{"compound": "trigonal Mn-Bi compound Mn7Bi8", "space_group": "P-3m1, no. 164", "method": "r2SCAN+rVV10", "total magnetic moment per formula unit [μB]": 25.39}